Calculated properties

| compound | symmetry | functional | bulk modulus K [GPa] |
|---|---|---|---|
| Zr4NiIr | I422 | r²SCAN | 133 |
| NbMoO4 | I41md | r2SCAN+U | 215 |
| Au3TaTe4 | P-43m | r²SCAN | 30 |
| Ta2Ge | I4/mcm | r²SCAN | 215 |
| Mg2SnGeP4 | I-4 | r²SCAN | 67 |
| BaGeF6 (barium hexafluorogermanate) | R-3m | r²SCAN | 60 |
| Sc2PtAl3 | P63/mmc | r²SCAN | 121 |
| Hf3Ni2IrCu3Al3 | Imm2 | MACE-MPA-0 (machine-learned potential) | 159 |